Calculated properties

Crystal & Space group & System & Functional & Pairing energy ($\mathrm{C_{S}}^{×}$ + $\mathrm{Nb_{W}}$′ -> ($\mathrm{C_{S}}$-$\mathrm{Nb_{W}}$)′, isolated defects minus complex) [eV] & Pairing energy ($\mathrm{C_{S}}$′ + $\mathrm{Nb_{W}}$′ -> ($\mathrm{C_{S}}$-$\mathrm{Nb_{W}}$)′′, isolated defects minus complex) [eV] \\
\hline
2H-tungsten disulfide & P6$_{3}$/mmc & ($\mathrm{Nb_{W}}$ + $\mathrm{C_{S}}$) complex & HSE06 & -0.23 & -0.82 \\